Calculated properties

YCrO3 (space group R3c, no. 161), double counting: following, kelvin: 600 | PBEsol+DMFT at 600 K | magnetic-ion contribution to the states at the poorer edge of the DMFT gap (0 if there is no gap or a wide band sets it) 76 % | DMFT average long-lived local moment per Cr atom 2.9 μB
ThCo3Ni2 (space group P6/mmm), double counting: fixed, kelvin: 600 | PBEsol+DMFT at 600 K with a fixed double counting | magnetic-ion contribution to the states at the poorer edge of the DMFT gap (0 if there is no gap or a wide band sets it) 0.0 %